Formula & Space group & Method & Result \\
\hline
rock-salt ScN & Fm-3m & r²SCAN & conventional cell volume 91.00 Å³; number of formula units Z 4 \\
TlInP$_2$ & I$\bar{4}$2d & r2SCAN+rVV10 & unit cell volume (Z = 4) 421.3 Å³ \\